Simulation summary

## RaCa2As2 (P-3m1)
DFT (PBEsol) results
unit cell volume: 165.7 Å³
number of formula units Z: 1
volume per atom: 33.13 Å³

## Cu2In (I4/mmm)
DFT (PBEsol) results
unit cell volume (6 atoms): 87.29 Å³